DFT results

Within r2SCAN, SrPt<sub>2</sub>SnSi (P4/nmm) is found to have an interband ε2 (0.5 eV) of 44, an interband ε2 (0.75 eV) of 38, an interband ε2 (1 eV) of 34, an interband ε2 (1.25 eV) of 35, an interband ε2 (1.5 eV) of 23 and an interband ε2 (2 eV) of 15.
La<sub>2</sub>Ni<sub>4</sub>PtAs<sub>3</sub> (P-4m2) was studied in r2SCAN, where its interband ε2 (3 eV) equals 10 and its interband ε2 (5 eV) equals 8.4.
Pt2HfGa (Fm-3m) was studied in r2SCAN, where its interband ε2 (3 eV) equals 7.8 and its interband ε2 (5 eV) equals 12.
Sr<sub>3</sub>Au<sub>2</sub>Al<sub>9</sub> (Immm) was studied in r2SCAN, where its interband ε2 (3 eV) equals 14 and its interband ε2 (5 eV) equals 4.5.
Within r2SCAN, ScHfPSe (R3m) is found to have an interband ε2 (3 eV) of 8.7 and an interband ε2 (5 eV) of 9.2.
Within r2SCAN, BaSrPtAu (P3m1) is found to have an interband ε2 (3 eV) of 6.1 and an interband ε2 (5 eV) of 5.6.
Within r2SCAN, Zr<sub>2</sub>Cu<sub>3</sub>Zn (P6<sub>3</sub>/mmc) is found to have an interband ε2 (3 eV) of 11 and an interband ε2 (5 eV) of 7.7.
YPtAl<sub>6</sub> (P4/mmm) was studied in r2SCAN, where its interband ε2 (3 eV) equals 20 and its interband ε2 (5 eV) equals 5.8.
Within r2SCAN, Mg<sub>8</sub>Ir<sub>2</sub>Cu (C2/m) is found to have an interband ε2 (0.5 eV) of 78, an interband ε2 (0.75 eV) of 53, an interband ε2 (1 eV) of 40, an interband ε2 (1.25 eV) of 28, an interband ε2 (1.5 eV) of 22 and an interband ε2 (2 eV) of 18.
Within r2SCAN, NaTiSe2 (R-3m) is found to have an interband ε2 (3 eV) of 5.8 and an interband ε2 (5 eV) of 7.8.
Within r2SCAN, Mg<sub>5</sub>Pd<sub>2</sub>Pt (Pbam) is found to have an interband ε2 (0.5 eV) of 148, an interband ε2 (0.75 eV) of 79, an interband ε2 (1 eV) of 41, an interband ε2 (1.25 eV) of 22, an interband ε2 (1.5 eV) of 14 and an interband ε2 (2 eV) of 9.9.
SrAgZn (Imm2) was studied in r2SCAN, where its interband ε2 (3 eV) equals 4.2 and its interband ε2 (5 eV) equals 3.2.
Within r2SCAN, Mg<sub>6</sub>RhIn (R-3m) is found to have an interband ε2 (3 eV) of 12 and an interband ε2 (5 eV) of 3.3.
Within r2SCAN, Y<sub>2</sub>Ni<sub>3</sub>RhSi<sub>4</sub> (P-4m2) is found to have an interband ε2 (3 eV) of 12 and an interband ε2 (5 eV) of 7.7.
FePt2Cu (I4/mmm) was studied in r2SCAN, where its interband ε2 (3 eV) equals 17 and its interband ε2 (5 eV) equals 5.9.
Within r2SCAN, SrAu<sub>10</sub>Al<sub>2</sub> (Fmmm) is found to have an interband ε2 (3 eV) of 6.4 and an interband ε2 (5 eV) of 4.9.
Within r2SCAN, Ag<sub>6</sub>Au<sub>2</sub>Ga (C2/m) is found to have an interband ε2 (3 eV) of 4.6 and an interband ε2 (5 eV) of 3.9.
BaPdAs (I4<sub>1</sub>md) was studied in r2SCAN+rVV10, where its interband ε2 (0.5 eV) equals 23, its interband ε2 (0.75 eV) equals 20, its interband ε2 (1 eV) equals 16, its interband ε2 (1.25 eV) equals 11, its interband ε2 (1.5 eV) equals 9.9 and its interband ε2 (2 eV) equals 8.8.
Within r2SCAN+rVV10, Ba<sub>2</sub>BiSb<sub>2</sub> (P4/mbm) is found to have an interband ε2 (0.5 eV) of 18, an interband ε2 (0.75 eV) of 23, an interband ε2 (1 eV) of 30, an interband ε2 (1.25 eV) of 18, an interband ε2 (1.5 eV) of 12 and an interband ε2 (2 eV) of 15.
GaZr5S8 (C2/m) was studied in r2SCAN, where its interband ε2 (0.5 eV) equals 40, its interband ε2 (0.75 eV) equals 26, its interband ε2 (1 eV) equals 21, its interband ε2 (1.25 eV) equals 14, its interband ε2 (1.5 eV) equals 7.4 and its interband ε2 (2 eV) equals 4.0.
Within r2SCAN, HfIrAl (P-62m) is found to have an interband ε2 (3 eV) of 15 and an interband ε2 (5 eV) of 12.
Within r2SCAN+rVV10, Y4GeTe3 (Cmmm) is found to have an interband ε2 (0.5 eV) of 12, an interband ε2 (0.75 eV) of 5.7, an interband ε2 (1 eV) of 7.7, an interband ε2 (1.25 eV) of 4.6, an interband ε2 (1.5 eV) of 4.4 and an interband ε2 (2 eV) of 7.2.
Within r2SCAN, SrIn4Ga2 (Cmmm) is found to have an interband ε2 (0.5 eV) of 106, an interband ε2 (0.75 eV) of 69, an interband ε2 (1 eV) of 53, an interband ε2 (1.25 eV) of 46, an interband ε2 (1.5 eV) of 41 and an interband ε2 (2 eV) of 25.
YIr<sub>2</sub>P (I4<sub>1</sub>/amd) was studied in r2SCAN, where its interband ε2 (3 eV) equals 14 and its interband ε2 (5 eV) equals 8.9.
Sr<sub>2</sub>Pd<sub>4</sub>CuSb<sub>3</sub> (P-4m2) was studied in r2SCAN, where its interband ε2 (3 eV) equals 8.0 and its interband ε2 (5 eV) equals 5.8.
Ti<sub>2</sub>PtAs<sub>2</sub> (P6<sub>3</sub>/mmc) was studied in r2SCAN, where its interband ε2 (3 eV) equals 11 and its interband ε2 (5 eV) equals 8.8.
Within r2SCAN, Mg<sub>3</sub>Ir<sub>2</sub>Ga (Fd-3m) is found to have an interband ε2 (0.5 eV) of 49, an interband ε2 (0.75 eV) of 35, an interband ε2 (1 eV) of 30, an interband ε2 (1.25 eV) of 29, an interband ε2 (1.5 eV) of 29 and an interband ε2 (2 eV) of 21.
LaScNi<sub>2</sub>Ge<sub>2</sub> (P-3m1) was studied in r2SCAN, where its interband ε2 (3 eV) equals 13 and its interband ε2 (5 eV) equals 10.
Within r2SCAN, Mo6Ni6C (Fd-3m) is found to have an interband ε2 (3 eV) of 22 and an interband ε2 (5 eV) of 11.
Within r2SCAN, Cu<sub>3</sub>CoS<sub>4</sub> (I-42m) is found to have an interband ε2 (3 eV) of 3.2 and an interband ε2 (5 eV) of 1.3.
Sc<sub>3</sub>AuGe<sub>3</sub> (C2/m) was studied in r2SCAN, where its interband ε2 (3 eV) equals 15 and its interband ε2 (5 eV) equals 10.
Within r2SCAN, Ca<sub>2</sub>Au<sub>9</sub>Bi (R-3m) is found to have an interband ε2 (0.5 eV) of 56, an interband ε2 (0.75 eV) of 40, an interband ε2 (1 eV) of 41, an interband ε2 (1.25 eV) of 50, an interband ε2 (1.5 eV) of 30 and an interband ε2 (2 eV) of 18.